Calculations on Li2BaSiO4 (space group I-42m) with rigid-ion Morse (force field) yield a unit-cell volume of 197.8 Å³, a number of atoms in the cell of 16 and a volume per atom of 12.36 Å³.